When a (100) film of CaMgBi (about 9 Å thick (on the ordered crystal's own axes), with Sr for the outermost Ca) is calculated with rMS-RPBEl, the computed band gap is 0.00 eV.

When Sc2TiCo5Si2 (space group P4/mbm) is calculated with r2SCAN, the nearest neighbours (Co–Si) is 2.26 Å, the nearest neighbours (Ti–Co) is 2.55 Å and the nearest neighbours (Sc–Si) is 2.64 Å.

We ran r2SCAN on orthorhombic Y₃CTe (space group Cmcm) and found that its volume is 23.6 Å³/atom.

When hexagonal Zr₆CuSn₂ intermetallic (space group P-62m) is calculated with r2SCAN, the interband ε2 (3 eV) is 13 and the interband ε2 (5 eV) is 8.5.

When monoclinic K₂MoI₄Cl₂ (space group C2/m) is calculated with HSE06, the computed least direct gap is 0.94 eV.

When a Si–Zr defect pair (Si_Ga–Zr_Ga) in β-Ga₂O₃ (space group C2/m) is calculated with HSE06, the binding energy (positive if they attract) (Si_Ga(+1) + Zr_Ga(+1) → Si_Ga–Zr_Ga(+2)) is -0.22 eV.

When rhombohedral Ga₇P₂As₂Sb₃ (space group R3m) (lattice parameters set to In₇P₂As₂Sb₃ values) is calculated with PET-OMat-S (machine-learned potential), the lowest optical phonon at the zone centre (negative if imaginary) is 28.14 cm⁻¹.

When tetragonal Cs₅HBr₄(110) surface (space group I4/mmm) (10.7 Å thin film) is calculated with HISS+SOC, the surface ionization energy is 4.58 eV.

We ran r2SCAN on monoclinic magnesium copper germanide Mg₂CuGe (space group P2₁/m) and found that its plasma frequency is 5.06 eV, its rms Fermi velocity is 7.60 ×10⁵ m/s, its resistivity times mean free path is 15.9 ×10⁻¹⁶ Ω m², its lowest plasma frequency is 3.43 eV, its highest plasma frequency is 5.80 eV and its resistivity times mean free path along best axis is 12.9 ×10⁻¹⁶ Ω m².

We ran PBEsol on tetragonal rubidium magnesium cesium fluoride RbMgCsF₄ (space group I4mm) and found that its bulk modulus is 37 GPa.

We ran r²SCAN+rVV10 on amorphous Ta68Nb18Al14 oxide (remark: a learned potential made the glass; this method failed its lab check; its conductivities tend to be low) and found that its Allen-Feldman thermal conductivity (600 K) is 0.847 W/(m K).

When an α-FeSi₂/gallium phosphide (110) Schottky contact is calculated with r²SCAN with HSE06 band edges (remark: this method failed a lab check: a barrier's change between two contacts on one III–V crystal; this method failed a lab check: a barrier's change between two nitrides or other such compounds on Si or Ge), the electron barrier is 1.11 eV and the hole barrier is 1.12 eV.